DFT results

* IrPt (C2/m, no. 12): MACE-MPA-0 (machine-learned potential) unit cell volume (Z = 4) 119.2 Å³
* BaSr2SnO (P4/mmm, no. 123): MS1 unit cell volume 147.9 Å³, number of formula units Z 1, volume per atom 29.58 Å³
* NdSmGeI2 (P3m1, no. 156): r²SCAN+rVV10 unit-cell volume (Z = 1) 173.5 Å³
* NaInS2 (P3m1, no. 156): SOGGA unit cell volume (4 atoms) 90.87 Å³
* Sn2ZrS3Te3 (P3m1, no. 156): optB86b-vdW unit cell volume 243.2 Å³, number of atoms in the cell 9
* Sn2H2Cl4 (P21/c, no. 14): r²SCAN+rVV10 cell volume (16 atoms) 393.2 Å³
* Cu2GeO3 (Cmc21): GGA-PBEsol unit-cell volume (24 atoms) 298.6 Å³
* Ba2Fe3O5 (Cmmm, no. 65): PET-OMat-S (machine-learned potential) (remark: doubtful: it relaxed to a cell whose proportions differ from the given one's by over 8%) cell volume V (20 atoms) 328.4 Å³
* MgScGe2 (Amm2, no. 38): GGA-PBEsol conventional cell volume 151.0 Å³, number of atoms in the cell 8
* CdCrTe2 (R3m, no. 160): r²SCAN cell volume V (hexagonal axes, Z = 3) 393.5 Å³, volume per atom 32.79 Å³
* RbTaB6O12 (R-3, no. 148): r²SCAN+rVV10 volume of the unit cell (hexagonal axes, Z = 3) 713.4 Å³, volume per atom 11.89 Å³
* Rb2O6IBr (R3m, no. 160): PET-OMAD-S (machine-learned potential) volume of the conventional unit cell (hexagonal axes) 543.5 Å³, number of atoms in the cell 30, volume per atom 18.12 Å³